| Crystal | Symmetry | Theory | States at the Fermi level [per eV per atom] |
|---|---|---|---|
| HfTaFe | I4mm, no. 107 | r2SCAN meta-GGA | 0.75 |
| Y3Ni2Rh7 | R-3m, no. 166 | r2SCAN meta-GGA | 0.75 |
| MgMn4GaC2 | P-6m2, no. 187 | r2SCAN meta-GGA | 0.30 |
| YSn2Ge | P4/mmm, no. 123 | r2SCAN meta-GGA | 0.49 |
| Sr2ZnAs2 | P-6m2, no. 187 | r²SCAN+rVV10 | 0.11 |
| CaMg3Sn2 | C2/m, no. 12 | r2SCAN meta-GGA | 0.27 |
| Al5Si | Cm, no. 8 | r2SCAN meta-GGA | 0.39 |
| YCu6In6 | Immm, no. 71 | r2SCAN meta-GGA | 0.22 |
| VFe2Ir5 | Fmm2, no. 42 | r2SCAN meta-GGA | 0.71 |
| SrZnGe3 | I4mm, no. 107 | r2SCAN meta-GGA | 0.31 |
| RuRh3 | Pm-3m, no. 221 | r2SCAN meta-GGA | 1.14 |
| Mg2NbIr2 | Cmmm | r2SCAN meta-GGA | 0.53 |
| SrCdBi2 | I4/mmm, no. 139 | r²SCAN+rVV10 | 0.19 |
| Pd3InO6 | Cmmm | r2SCAN meta-GGA | 0.18 |
| V5Ga5Al2 | C2/m, no. 12 | r2SCAN meta-GGA | 0.38 |
| NbFe2Ni8 | C2/m, no. 12 | r2SCAN meta-GGA | 0.82 |
| FeAuSn2 | P-3m1 | r2SCAN meta-GGA | 0.41 |
| Ni6GaAl | P4/mmm | r2SCAN meta-GGA | 0.51 |
| ZnGaAl6 | P4/mmm, no. 123 | r2SCAN meta-GGA | 0.32 |
| YbBe2Si2 | P4/nmm | r2SCAN meta-GGA | 0.21 |
| Ti3ZnO | Cmcm | r2SCAN meta-GGA | 0.62 |
| HfZr6Zn2 | P-1, no. 2 | r2SCAN meta-GGA | 1.02 |
| Ta2SiC | P6_3/mmc, no. 194 | r2SCAN meta-GGA | 0.28 |
| Ta3Ni4Si4 | Immm, no. 71 | r2SCAN meta-GGA | 0.73 |